Calculated properties

Task: estimate the r2SCAN+rVV10 result for Cu2MnSnTe2Se2 [C2] (at 300 K).
Answer: lattice thermal conductivity 4.7 W/(m K), isotopically pure lattice thermal conductivity 4.7 W/(m K), lattice thermal conductivity in 100 nm grains 2.4 W/(m K), lattice thermal diffusivity 3.1 mm²/s, isochoric heat capacity 1.53 MJ/(m³ K) and heat capacity weighted anharmonic linewidth percent of frequency 2.2

Task: estimate the DFT (r2SCAN) result for intermetallic La2PtZn3Ga4 [P-4m2].
Answer: permittivity at 633 nm (ε1) -5.6 and permittivity at 633 nm (ε2) 22

Q: What does r2SCAN+rVV10 give for C16H11AgF2N3O2P [P-1]?
A: The mean Bader basin volume (Ag) is 20.6 Å³, the mean Bader basin volume (C) is 11.0 Å³, the mean Bader basin volume (P) is 3.0 Å³, the mean Bader basin volume (O) is 18.8 Å³, the mean Bader basin volume (N) is 16.0 Å³ and the mean Bader basin volume (H) is 6.3 Å³.

Task: estimate the DFT (r2SCAN) result for Ca3AgIn3Si2 [P-62m].
Answer: field gradient Vzz (In) -7.43 ×10²¹ V/m², field gradient's asymmetry (In) 0.01, quadrupole coupling size (In) 139 MHz, highest NQR line (In) 23.1 MHz, field gradient Vzz (Si) -4.78 ×10²¹ V/m² and field gradient's asymmetry (Si) 0.00

Task: estimate the DFT (r2SCAN) result for YFeSi3 (yttrium iron silicide) [I4mm].
Answer: colour CIELAB (L*) 79, colour CIELAB (a*) 1, colour CIELAB (b*) 4 and colour CIELAB (C*) 4

Task: estimate the PET-OMat-S (machine-learned potential) result for Pd4Au3Al [I4/mmm].
Answer: elastic constant C44 67.77 GPa, Poisson's ratio (Hill average) 0.386, longitudinal speed of sound in a polycrystal 3.849 km/s, transverse speed of sound in a polycrystal 1.660 km/s and elastic Debye temperature 221.3 K

Task: estimate the r2SCAN+rVV10 with HSE06 band edges result for bixbyite Lu2O3(110) grown on cubic ZnTe(110).
Answer: valence offset (film less substrate) -2.41 eV and conduction offset (film less substrate) 1.27 eV

Q: What does PET-OMat-S (machine-learned potential) give for intermetallic PdCuZnAl [F-43m]?
A: The shear modulus (Hill average) is 34.46 GPa, the Young's modulus (Hill average) is 95.09 GPa, the elastic constant C11 is 144.4 GPa, the elastic constant C12 is 125.6 GPa, the elastic constant C44 is 75.59 GPa and the Poisson's ratio (Hill average) is 0.380.

Q: What does DFT (r2SCAN) give for Y4Au3Sn [Pmm2]?
A: The absorption of a small sphere in water (400 to 700 nm) is 27 μm²/μm³ and the absorption of a small sphere in water (700 to 1350 nm) is 6.3 μm²/μm³.

Task: estimate the PBEsol+SOC result for intermetallic CrAu2Pd [P4/mmm].
Answer: density of states within about 0.4 eV of the Fermi level 0.675 states/eV per atom, largest spin moment on one atom 3.464 μB and largest orbital moment on one atom, in size 0.020 μB

Q: What does DFT (r2SCAN) give for intermetallic Ba3Rh2Sn3 [Cmcm]?
A: The mean Bader charge (Ba) is 1.18 e, the mean Bader charge (Rh) is -1.09 e and the mean Bader charge (Sn) is -0.45 e.

Q: What does DFT (r2SCAN) give for SrMgO2 (strontium magnesium oxide) [Pnma]?
A: The electronic permittivity is 3.32, the ionic permittivity is 8.30, the refractive index is 1.82, the birefringence is 0.006, the reflectance below the gap is 0.085 and the electronic polarisability is 5.75 Å³ per formula unit.

Task: estimate the r2SCAN+U result for nickel(II) molybdate [Cmcm].
Answer: shear modulus 46 GPa and Young's modulus 114 GPa

Task: estimate the DFT (r2SCAN) result for Nb2InB (niobium indium boride) [R-3m].
Answer: volume 16.5 Å³ per atom

Task: estimate the r2SCAN+rVV10 result for Na5PaTe5 (sodium protactinium telluride) [C2/m].
Answer: energy above hull 48 meV/atom, cohesive energy 3.34 eV/atom, density 4.33 g/cm³ and formation energy with spin-orbit coupling -1.072 eV/atom

Q: What does DFT (r2SCAN) give for intermetallic RhZn3 [I4/mmm]?
A: The unscreened plasma energy of free electrons is 5.11 eV, the least unscreened plasma energy over polarisations is 4.35 eV, the lowest plasmon is 15.01 eV, the plasmonic quality −ε1/ε2 at 633 nm is 0.19, the sunlight absorbed by an opaque piece is 40 % and the daylight through a 10 nm film is 32 %.

Task: estimate the r2SCAN+rVV10 result for a-Ta2O5-TiO2-HfO2 (molar ratio 60:22.4:17.6) (remark: a learned potential made the glass).
Answer: Cahill-Pohl minimum thermal conductivity at 300 K 0.80 W/(m K), Cahill-Pohl minimum thermal conductivity at high temperature 0.86 W/(m K), longitudinal speed of sound 4.11 km/s and transverse speed of sound 2.27 km/s

Task: estimate the r2SCAN+rVV10 result for orthorhombic Si2N2O(100) on a hexagonal MoS2(0001) substrate.
Answer: shortest distance across 2.74 Å

Task: estimate the DFT (r2SCAN) result for Ba4Zn2Bi3Sb (barium zinc bismuth antimonide) [Cm].
Answer: energy of mixing from Ba2ZnBi2 and Ba2ZnSb2 in the Cmc21 structure 0.347 meV/atom

Q: What does r2SCAN+rVV10 give for CaFe2O4-type CaV2O4?
A: The density is 4.69 g/cm³, the energy above competing phases is -57 meV/atom and the cohesive energy is 6.29 eV/atom.

Q: What does DFT (r2SCAN) give for intermetallic Pd2ZnAl2 [P-3m1]?
A: The volume is 15.9 Å³ per atom.

Q: What does hybrid DFT (HSE06) give for AgCd2AlSe4 (silver cadmium aluminum selenide) [Pmn21]?
A: The calculated least direct gap is 1.90 eV, the calculated band gap with spin-orbit coupling is 1.82 eV, the density is 5.21 g/cm³ and the energy above competing phases is -2 meV/atom.

Q: What does r2SCAN+rVV10 with HSE06 band edges give for single-layer BiOI in contact with Au(100) (remark: this method failed a lab check: a barrier's change between two contacts, against spectra)?
A: The hole barrier is 2.35 eV.

Experiment gives CrN (Fm-3m) a cohesive energy of 5.14 eV per atom (NaCl type).
Q: What does DFT (r2SCAN) give for rocksalt chromium(III) nitride?
A: The cohesive energy is 5.00 eV per atom.

Task: estimate the DFT (r2SCAN) result for BiMgIrO6 [P-31c] (at 600 K).
Answer: median free path (heat carriers) 13 nm, median speed (heat carriers) 2.3 km/s and median lifetime (heat carriers) 4.7 ps

Task: estimate the r2SCAN+rVV10 result for RaGdCuSe3 (radium gadolinium copper selenide) [Cmcm].
Answer: energy above hull 0.0 meV/atom, cohesive energy 4.83 eV/atom, density 7.09 g/cm³ and formation energy with spin-orbit coupling -1.798 eV/atom

Q: What does r2SCAN+rVV10 give for P-6m2 WN(10-12) on Imma SiB3(100) (remark: this method failed a lab check: work of separation)?
A: The work of separation is 4.30 J/m².

Q: What does r2SCAN+rVV10 give for Ba2PaSb3 (barium protactinium antimonide) [C2/m]?
A: The mean electron mass is 1.30 electron masses.

Task: estimate the r2SCAN+rVV10 result for KNaAgSb [P21/m].
Answer: electrons per atom (filled shells, Sb 5p) 4.5 and band centre from the valence band top (filled shells, Sb 5p) -1.07 eV

Q: What does hybrid DFT (HSE06) give for ordered Mg0.25Zn0.75SnAs2 [P1] (remark: without LO-TO splitting)?
A: The top optical phonon is 303 cm⁻¹.

Q: What does hybrid DFT (HSE06) give for SnTi2CGe2 [I-4m2] (remark: doubtful: it relaxed to a cell whose proportions differ from the given one's by over 8%)?
A: The lowest optical phonon at the zone centre (negative if imaginary) is 42.51 cm⁻¹.

Q: What does r2SCAN+rVV10 give for K4ZnAs2 (potassium zinc arsenide) [R-3m] (at 300 K)?
A: The lattice thermal conductivity within one 100 nm grain (a) is 1.2 W/(m K), the lattice thermal conductivity within one 100 nm grain (b) is 1.2 W/(m K) and the lattice thermal conductivity within one 100 nm grain (c) is 0.89 W/(m K).